Computed values

TiNb2Ru3 (space group P-3m1)
functional: r²SCAN
unit cell volume (6 atoms): 92.01 Å³

HfTiS4 (space group P-3m1)
functional: r2SCAN+rVV10
unit cell volume: 124.9 Å³
number of formula units Z: 1
volume per atom: 20.81 Å³

CuBSe2 (space group Pna21)
functional: r²SCAN
unit cell volume (16 atoms): 271.3 Å³
volume per atom: 16.96 Å³

CuSnBiTe (space group R3m)
functional: GGA-PBEsol
unit cell volume (hexagonal axes): 366.5 Å³
number of atoms in the cell: 12
volume per atom: 30.54 Å³

C5H8Se3 (space group C2/c)
functional: HSE06+D3
unit cell volume (64 atoms): 865.7 Å³

CaGa2O4 (space group P21)
functional: GGA-PBEsol
unit cell volume: 375.7 Å³
number of atoms in the cell: 28

BaSrHfTiO6 (space group Pmmm)
functional: PBE+U
unit cell volume: 136.9 Å³
number of formula units Z: 1

NaBeP (space group P63/mmc)
functional: HSE
unit cell volume: 102.4 Å³
number of formula units Z: 2

Ca5Ga2Sb6 (space group Pbam)
functional: r²SCAN
unit cell volume (26 atoms): 760.2 Å³

NbZrCGe (space group P-6m2)
functional: HSE
unit cell volume: 121.1 Å³
number of formula units Z: 2

TiMnGa5 (space group P4/mmm)
functional: r²SCAN
unit cell volume (7 atoms): 109.5 Å³

FeAu7 (space group Fm-3m)
functional: DFT-LDA
remark: not the ground state
unit cell volume: 517.6 Å³
number of formula units Z: 4

B2NAs (space group P-4m2)
functional: GFN1-xTB (tight binding)
unit cell volume: 38.25 Å³
number of atoms in the cell: 4
volume per atom: 9.562 Å³

PbHgSSe (space group P3m1)
functional: r²SCAN
unit cell volume: 114.3 Å³
number of formula units Z: 1
volume per atom: 28.58 Å³

Bi4P3Se (space group Pm)
functional: HSE
remark: doubtful: it relaxed to a cell whose proportions differ from the given one's by over 8%
unit cell volume (8 atoms): 210.4 Å³

NiPdSi2 (space group P21/m)
functional: GGA-PBEsol
unit cell volume: 105.8 Å³
number of formula units Z: 2

Ga2AlB2N5 (space group R3m)
functional: LAK
unit cell volume (hexagonal axes): 276.9 Å³
number of formula units Z: 3
volume per atom: 9.229 Å³

Cu3HgTe4 (space group P-43m)
functional: r2SCAN+rVV10
unit cell volume (Z = 1): 190.7 Å³

La3Co2Sn7 (space group Cmmm)
functional: r²SCAN
unit cell volume: 593.3 Å³
number of atoms in the cell: 24

InGa4P2As3 (space group R3m)
functional: HSE
unit cell volume (hexagonal axes): 688.9 Å³
number of formula units Z: 3
volume per atom: 22.96 Å³

Zn4SSeTe2 (space group R3m)
functional: MACE-MPA-0 (machine-learned potential)
unit cell volume (hexagonal axes): 622.4 Å³
number of formula units Z: 3
volume per atom: 25.93 Å³

Nb6RhPt (space group Pm-3)
functional: DFT-LDA
unit cell volume (8 atoms): 131.5 Å³
volume per atom: 16.44 Å³

Hf3TiS4Se4 (space group P-3m1)
functional: rev-vdW-DF2
unit cell volume (12 atoms): 271.3 Å³

CuGaS2 (space group R3m)
functional: SevenNet-0 (machine-learned potential)
unit cell volume (hexagonal axes, Z = 3): 232.8 Å³